DFT results

Formula	Symmetry	Case	Functional	Result
CaAg5	P6/mmm, no. 191	-	DFT-r2SCAN	volume 20.8 Å³ per atom
SrCu2Si	R-3m	(0001) surface, ending in Sr over Cu	DFT-r2SCAN	work function 3.14 eV